Computed values

Calculations on SrTiO₃ [R3m, #160] with DFT-PBEsol yield a total energy with respect to the P4mm structure of -0.05 meV atom⁻¹.